First-principles data

With r²SCAN, we obtain for Y3Rh3In2Sn (space group Amm2) a worst-axis resistivity scaling figure of merit ρ_0 × λ of 30.4 ×10⁻¹⁶ Ω m². With HSE, we obtain for a vacancy on the Ge sublattice in α-quartz GeO2 (remark: v_Ge(-4) may not be converged; v_Ge can rearrange into a lower defect) a (−2/−4) charge transition level above the VBM of 4.59 eV and a (−2/−4) charge transition level below the CBM of 0.87 eV. With MACE-MPA-0 (machine-learned potential), we obtain for La2LuAlS6 (space group R3) a minimum optical phonon frequency ω_min at the Γ point (imaginary modes negative) of 75.12 cm⁻¹. With r²SCAN, we obtain for Fe3Si2 (space group R-3m) a magnetic moment of 1.14 μB/atom. With r²SCAN+rVV10, we obtain for Y6Rh2AuTe3 (space group C2/m) an electron occupation of the 4d subshell per yttrium atom of 2.0, a normalized first moment of the occupied Y 4d projected density of states about E_F of -2.57 eV, an electron occupation of the 4d subshell per rhodium atom of 8.5, a normalized first moment of the occupied Rh 4d projected density of states about E_F of -2.50 eV, an electron occupation of the 5d subshell per gold atom of 9.6 and a normalized first moment of the occupied Au 5d projected density of states about E_F of -5.35 eV. With HSE, we obtain for SiO2 layer on 4H-SiC(0001) with Si replaced by B at the interface (1.74×10¹⁴ atoms/cm²) (remark: an idealized interface; this method failed its lab check) an interface segregation energy relative to bulk 4H-SiC of -0.53 eV and a dopant-induced potential step at the SiO2/SiC interface (positive when SiO2 bands rise relative to SiC) of -0.14 eV. With r²SCAN, we obtain for Ti3TcRh2 (space group P4/mmm) a nearest-neighbour Ti–Tc distance of 2.64 Å and a nearest-neighbour Ti–Rh distance of 2.65 Å. With r²SCAN, we obtain for Cu2Au3Ge (space group P4/mmm) a worst-axis resistivity scaling figure of merit ρ_0 × λ of 12.2 ×10⁻¹⁶ Ω m². With r²SCAN+rVV10 with HSE06 band edges, we obtain for Al on Mg's site in Mg3HgSe4 (space group P-43m) (in the growth that favours it most) a formation energy ΔE_f with the Fermi level at the center of the bandgap of -0.24 eV. Calculations on CaBiMnO5 (space group P2_1/c) with r²SCAN+U yield an electron effective mass along the b axis of 1.1 m_e, an effective electron mass at 7° to the ab-plane normal of 2.6 m_e and an electron effective mass along a direction 7° from [100] of 17 m_e. Calculations on MoCu2B4 (space group Immm) (uniaxial strain ∥ [010]: +0.75%) with PBEsol+DMFT yield a largest long-lived d-shell local moment in the paramagnetic state of 0.201 μB, a largest instantaneous d-shell magnetic moment of 1.742 μB and an effective mass enhancement of 1.072. Calculations on InVO4-V with r²SCAN+SOC yield an intrinsic Seebeck coefficient along the direction of highest electrical conductivity at 900 K of 330 μV K⁻¹, an undoped Seebeck coefficient along the second-best conducting direction at 900 K of 205 μV K⁻¹ and an undoped Seebeck coefficient along the third-best conducting direction at 900 K of -553 μV K⁻¹. Calculations on MoC (space group F-43m) with PBEsol+DMFT yield a largest long-lived d-shell local moment in the paramagnetic state of 0.177 μB, a largest instantaneous d-shell magnetic moment of 1.754 μB and an effective mass enhancement of 1.204. With r²SCAN+U+rVV10, we obtain for CoCO3F (space group P2/m) a density of 2.86 g/cm^3 and a decomposition energy (negative if stable) of 141 meV per atom. With HSE06+SOC, we obtain for free holes in Sr2FeH6 (space group Fm-3m) (remark: The holes are so heavy that they may hop rather than move in bands, which the calculation assumes) a Seebeck coefficient at room temperature and a carrier concentration of 1e+18 cm⁻³ of 849 μV K⁻¹, a Seebeck coefficient at room temperature and a carrier concentration of 1e+19 cm⁻³ of 651 μV K⁻¹, a Seebeck coefficient at room temperature and a carrier concentration of 1e+20 cm⁻³ of 453 μV K⁻¹ and a Seebeck coefficient at room temperature and a carrier concentration of 1e+21 cm⁻³ of 259 μV K⁻¹. Calculations on MgAlF5 (space group Immm) with r²SCAN shifted to the HSE06 gap yield a refractive index n along [100] at λ = 589 nm of 1.37, a real part of the refractive index for E ∥ b at 589 nm of 1.36 and an index of refraction for c-polarized light (589 nm) of 1.36.